Calculated properties

Compound, Symmetry, Case, Functional, Phonon thermal conductivity along the c axis at 300 K from r2SCAN Boltzmann transport calculations [W/m·K]
AlSiCN, Pmn21, "temperature: 300, grain: 20", r2SCAN, 235.01
ordered InAs₀.₅P₀.₅, #115, temperature: 300, r²SCAN+rVV10, 36.08
LiBeAs, #129, temperature: 300, r2SCAN, 4.76